Computed values

According to HSE06, niobium at the zirconium position (Nb_Zr) in a-Zr2Al2O7 (remark: this method failed its lab check; a learned potential made the glass) has a standard deviation over sites of the transition level above valence band (+1/0) of 0.22 eV and a standard deviation over sites of the transition level above valence band (0/-1) of 0.28 eV.

According to r2SCAN, La2TiPd4Sb3 in P-4m2 has a net magnetic moment of 0.12 μB per atom.

At the r2SCAN level, La3Ga2Si2 in C2/m shows a wavelength (dip in reflectance) of 420 nm and a reflectance (dip in reflectance) of 48 %.

According to r2SCAN, Sr2LaAu3 in Cmmm has a resistivity times mean free path along worst axis of 21.6 ×10⁻¹⁶ Ω m².

According to r2SCAN, Ag5Au4Ge in P4/mmm has a calculated band gap with spin-orbit coupling of 0.00 eV.

According to r2SCAN with spin–orbit coupling, electron carriers in Sr3GaP3 in Cmce (remark: The undoped crystal's own electrons and holes change the coefficient by 10 μV/K or more up to 10¹⁸ per cm³ at 900 K, and the second set's often at heavier doping and lower temperature too. Those values hang on the gap, and on giving electrons and holes the same relaxation time. r2SCAN usually makes a gap too narrow. HSE06 gives these bands a gap of 1.37 eV) has a Seebeck coefficient at 300 K (doping 1e+18 per cm³) of -415 μV/K, a Seebeck coefficient at 300 K (doping 1e+19 per cm³) of -224 μV/K, a Seebeck coefficient at 300 K (doping 1e+20 per cm³) of -77 μV/K and a Seebeck coefficient at 300 K (doping 1e+21 per cm³) of -34 μV/K.

At the r2SCAN+rVV10 level, Ba2InZrSe5 in Cmc21 shows an elastic constant (C11) of 73.3 GPa, an elastic constant (C12) of 25.3 GPa, an elastic constant (C13) of 37.9 GPa, an elastic constant (C22) of 58.7 GPa, an elastic constant (C23) of 27.7 GPa and an elastic constant (C33) of 67.3 GPa.

At the r2SCAN level, Lu6Si4O17 in P2/c (remark: without LO-TO splitting) shows a highest zone-center phonon frequency of 1042 cm⁻¹.

According to vdW-DF2, Y2SSe2 in R3m (remark: without LO-TO splitting) has a highest zone-center phonon frequency of 250 cm⁻¹.

According to r2SCAN, Sc6Sn2P in P-62m has a field gradient Vzz (Sn) of 11.0 ×10²¹ V/m², a field gradient's asymmetry (Sn) of 0.00, a field gradient Vzz (P) of -2.80 ×10²¹ V/m² and a field gradient's asymmetry (P) of 0.00.

According to r2SCAN, a (210)-oriented surface of cubic perovskite barium ruthenium trioxide in Pm-3m has a surface energy of 1.24 J/m².

According to r2SCAN+rVV10, C6H10Br2HgN2S4 in P-1 has a mean Bader charge (N) of -1.29 e, a mean Bader charge (H) of 0.16 e, a mean Bader charge (Hg) of 0.61 e, a mean Bader charge (C) of 0.15 e, a mean Bader charge (S) of 0.15 e and a mean Bader charge (Br) of -0.57 e.

According to rev-vdW-DF2, Zr2SOH2Br2 in Pm (+3.6% shear strain between [100] and [010]) has a median energy of the optical transitions of 5.374 eV, an energy relative to the unstrained cell of 4.711 meV/atom and a shear stress of 2.450 GPa.

According to r2SCAN, CsGd2Cu3S5 in Cmcm has a mean Bader basin volume (Cs) of 33.1 Å³, a mean Bader basin volume (Gd) of 16.1 Å³, a mean Bader basin volume (Cu) of 14.3 Å³ and a mean Bader basin volume (S) of 26.0 Å³.

At the PBEsol level, Co8Fe4AlSi3 in Pm-3m (-3% biaxial strain in the (001) plane) shows a volume of 10.6 Å³ per atom.

According to r2SCAN, K2TmPuO6 in Fm-3m has a distance to the next valence band of its spin of 0.00 eV.